Ti$_7$Sn$_4$ in R-3m
functional: r2SCAN+D3(BJ)-ATM
volume of the unit cell (hexagonal axes, 33 atoms): 616.9 Å³